Task: estimate the HSE06 result for Mg_Sc–Hᵢ in cubic Sc₂O₃ (remark: the host may rearrange around Mg_Sc(+1)).
Answer: binding energy of the complex (energy released on pairing) for Fermi level at the host's own trapped hole's level -0.08 eV

Q: What does HSE06 give for Ti_Hf–V_Hf in monoclinic HfO₂ (remark: the host may rearrange around Ti_Hf–v_Hf(0); Ti_Hf–v_Hf can rearrange into a lower defect; v_Hf(+1) can rearrange into a lower defect; the host may rearrange around v_Hf(+1); a lower state of v_Hf(+1) may be missing)?
A: The binding energy of the complex (energy released on pairing) for Fermi level at the host's own trapped hole's level is -0.41 eV.

Task: estimate the HSE06 result for Fe_Ga–Li_Ga in wurtzite GaN.
Answer: binding energy of the complex (energy released on pairing) for (Fe_Ga–Li_Ga)⁺ from Fe_Ga⁰ + Li_Ga⁺ 0.41 eV, binding energy of the complex (energy released on pairing) for (Fe_Ga–Li_Ga)⁰ from Fe_Ga⁰ + Li_Ga⁰ 0.32 eV, binding energy of the complex (energy released on pairing) for (Fe_Ga–Li_Ga)⁻ from Fe_Ga⁰ + Li_Ga⁻ 0.26 eV and binding energy of the complex (energy released on pairing) for (Fe_Ga–Li_Ga)²⁻ from Fe_Ga⁰ + Li_Ga²⁻ 0.09 eV

Q: What does HSE06 give for Mg on Zr's site next to N on O's site in monoclinic ZrO2 [P21/c] (remark: Mg_Zr–N_O(+5) has rearranged away from the named sites; Mg_Zr–N_O(+5) may not be converged)?
A: The binding energy of the complex (energy released on pairing) for (Mg_Zr–N_O)⁵⁺ from Mg_Zr⁰ + N_O⁵⁺ is 3.12 eV.